Simulation summary

r2SCAN+rVV10 run on K2ReOBr5 (space group I4mm) finished: effective mass of electrons = 2.70 m0
GGA-PBEsol run on MgZn2Se3 (space group P31m) finished: effective mass of electrons = 0.12 m0
r²SCAN run on NaRhF4 (space group P21/c) finished: effective mass of electrons = 4.10 m0
r2SCAN+rVV10 run on C2H6BiN9OS (space group P-1) finished: effective mass of electrons = 1.80 m0